DFT results

crystal; symmetry; system; theory; remark; result
In4Al2N3As3; P3m1; -; DFT-HSE06; -; calculated energy band gap 0.00 eV
cubic InRhSb; F-43m, no. 216; -; r2SCAN+rVV10; -; V/N 21.1 A^3/atom
MgCd3O4; P-43m; (100) surface, ending in half a plane of Cd over 2 O; DFT-r2SCAN; -; mean in-plane tensile surface stress -0.8 N/m
orthorhombic PdCm₂O₄; Cmce, no. 64; -; DFT-r2SCAN; -; abs(ms) on Cm (SOC) 6.10 Bohr magnetons
trigonal Zn₆STe₅; P3m1, no. 156; under biaxial strain of +3% in the (10-10) plane, other dimensions fixed; DFT-HSE06; -; "calculated minimum direct band gap 1.220 eV; total energy per atom referenced to zero strain 16.84 meV atom⁻¹; avg. in-plane stress (+ = tension) 3.134 GPa"
a-Fe-P-Si (21 at.% P and 20 at.% Si, balance Fe); -; -; DFT-r2SCAN; a learned potential made the glass; "mass density 6.347 g/cc; average CN 10.935; average bond distance 2.515 Å; formation energy E_f -0.134 eV atom⁻¹"
orthorhombic Ag₂Si; Immm, no. 71; -; DFT-r2SCAN; -; lowest q = 0 optical phonon frequency ν_opt (minus sign if imaginary) 51.63 cm⁻¹
monoclinic RbLuS₂O₈; P2/c, no. 13; temp. 300 K; DFT-r2SCAN; -; "lattice thermal conductivity (kL) 1.3 W m⁻¹ K⁻¹; isotope-pure lattice thermal conductivity (LTC) 1.4 W m⁻¹ K⁻¹; polycrystalline lattice thermal conductivity (100 nm grain size) 1.2 W m⁻¹ K⁻¹; thermal diffusivity α (lattice only) 0.68 mm²/s; volumetric heat capacity at constant volume 1.97 MJ/(m³ K)"
monoclinic ZnBeTe₂; Cm, no. 8; -; DFT-HSE06; -; calculated energy band gap 2.79 eV
monoclinic MnCa₃O₄; C2/m, no. 12; -; DFT-r2SCAN; -; "shear modulus μ 72 GPa; Young's modulus of elasticity 181 GPa"
rhombohedral GeCdZn₅Se₇; R3m, no. 160; -; DFT-PBEsol; -; hole effective mass (harmonic mean over directions) 0.402 m₀
trigonal TiP₂O₆F₂; P-3, no. 147; temp. 300 K; r2SCAN+rVV10; -; "median heat-carrier speed in the most thermally conductive direction 2.7 km/s; median τph (heat carriers, highest-κ direction) 4.0 ps"
monoclinic TmErRb₂Se₄; P2/m, no. 10; -; r2SCAN+rVV10; 4f levels left out; "distance to the convex hull 0.0 meV atom⁻¹; ρ 5.83 g/cc"
orthorhombic VZrHf₂N₄; Pmmm, no. 47; pressure: 12 GPa; DFT-HSE06; -; V/N 10.8 A^3/atom
cubic ZnPt₆Mg; Fm-3m, no. 225; -; DFT-PBEsol; -; "lowest q = 0 optical phonon frequency ν_opt (minus sign if imaginary) 71.11 cm⁻¹; electron-phonon coupling strength λ 0.487; electron mean free path at 300 K 5.876 nm"
Hf2TaNbO8; Cmm2; (100) surface, 10.2 Å film; HSE12s; doubtful: it includes the strain energy of another functional's geometry; γ_surf 0.67 J m⁻²
monoclinic CoY₂Si₂; C2/m, no. 12; -; DFT-r2SCAN; -; V/N 18.9 A^3/atom
C4H10CdN6OS2; P2/c; -; r2SCAN+rVV10; -; "dE_g/dP -184 meV/GPa; calculated band-gap deformation potential dE_g/d ln V 2.92 eV; calculated dE_g^dir/d ln V 2.46 eV; bulk modulus under hydrostatic loading 15.9 GPa"
TiPdPt6; P4/mmm; -; DFT-r2SCAN; -; "ε2^inter(3 eV) 15; ε2^inter(5 eV) 5.6"
tetragonal CuAg₂Co; P4/mmm, no. 123; -; SevenNet-0 (machine-learned potential); -; "VRH shear modulus G 26.42 GPa; Young's modulus (Voigt–Reuss–Hill average) 72.80 GPa; elastic tensor component C11 168.1 GPa; elastic tensor component C12 54.02 GPa; elastic tensor component C13 83.86 GPa; elastic tensor component C33 117.1 GPa"
orthorhombic Ga₂Ca₅N₄; Cmce, no. 64; -; DFT-HSE06; -; calculated energy band gap 0.00 eV
CaMg2CrN4; Pmn21; holes; HSE06+SOC; -; "absolute Seebeck coefficient S(T = 600 K) at doping level N = 1e+18 cm⁻³ 782 μV/K; absolute Seebeck coefficient S(T = 600 K) at doping level N = 1e+19 cm⁻³ 584 μV/K; absolute Seebeck coefficient S(T = 600 K) at doping level N = 1e+20 cm⁻³ 386 μV/K; absolute Seebeck coefficient S(T = 600 K) at doping level N = 1e+21 cm⁻³ 194 μV/K"
tetragonal ScBi₂O₄Cl; P4/mmm, no. 123; -; DFT-r2SCAN; -; E(VB) − E(VB−1) 0.98 eV
orthorhombic Ir₅Mn₂Cr; Pbam, no. 55; -; DFT-r2SCAN; -; V/N 13.7 A^3/atom